diamond-cubic Ge [Fd3̄m, #227], substitutional Sb neighboring substitutional Sb by HSE06 -> net spin moment at charge +2 0 μ_B, net spin moment at charge 0 0 μ_B